ZrPtZn2 [F-43m] | r²SCAN | conventional cell volume (16 atoms) 258.3 Å³
Ti4IrZn [P4/mmm] | LDA | conventional cell volume 89.13 Å³ | number of formula units Z 1 | volume per atom 14.86 Å³
Pb3Ge5 [P3m1] | PBE | conventional cell volume 245.8 Å³ | number of formula units Z 1
HoRhO3 [Pnma] | r²SCAN | conventional cell volume 224.8 Å³ | number of atoms in the cell 20 | volume per atom 11.24 Å³
Be3MnS4 [I-42m] | r²SCAN | conventional cell volume 257.8 Å³ | number of formula units Z 2 | volume per atom 16.11 Å³
europium diselenide [I4/mcm] | HSE06+D3 | conventional cell volume (Z = 4) 303.0 Å³
dicobalt carbide [Pnnm] | r²SCAN | conventional cell volume (6 atoms) 53.24 Å³
AlB3Sb3As [Pm] | HSE06 | conventional cell volume 153.9 Å³ | number of formula units Z 1 | volume per atom 19.23 Å³
WReNi2 [Pmmn] | r²SCAN | conventional cell volume 102.1 Å³ | number of atoms in the cell 8
Ca4HgPb2 [R-3m] | LDA | conventional cell volume (hexagonal axes) 617.0 Å³ | number of formula units Z 3
Zn2SeTe [I-42d] | HSE06 | conventional cell volume 414.5 Å³ | number of formula units Z 4 | volume per atom 25.90 Å³
Li4IrCu [I422] | PET-OMat-S (machine-learned potential) | conventional cell volume (12 atoms) 186.7 Å³ | volume per atom 15.56 Å³
CsReO4 [Pnma] | PBE0 | conventional cell volume 551.0 Å³ | number of formula units Z 4
YSc5N4 [C2/m] | r²SCAN | conventional cell volume 298.0 Å³ | number of formula units Z 2
titanium(II) telluride [P63/mmc] | r2SCAN+rVV10 | conventional cell volume (4 atoms) 90.72 Å³ | volume per atom 22.68 Å³
Cd2NiO2(OH)2 [R-3m] | r²SCAN | conventional cell volume (hexagonal axes, 27 atoms) 275.4 Å³
WFe2Ni [P4/mmm] | PBEsol | conventional cell volume (Z = 1) 45.77 Å³
BiFe4SbO9 [Pmc21] | r2SCAN+U | conventional cell volume 405.9 Å³ | number of formula units Z 2 | volume per atom 13.53 Å³
WC-type niobium(III) nitride | LAK | conventional cell volume (2 atoms) 22.31 Å³ | volume per atom 11.16 Å³
Mg2La3Ga [Cmmm] | SevenNet-l3i5 (machine-learned potential) | conventional cell volume 357.7 Å³ | number of formula units Z 2
CaNi3B2 [P6222] | PBE | conventional cell volume 197.5 Å³ | number of atoms in the cell 18
Ba2ZnBiSb [Cmc21] | r2SCAN+rVV10 | conventional cell volume (Z = 4) 735.0 Å³
Ge5S4Se [Immm] | PBE | conventional cell volume 411.9 Å³ | number of atoms in the cell 20
BaAuP [P213] | r2SCAN+rVV10 | conventional cell volume (Z = 4) 305.6 Å³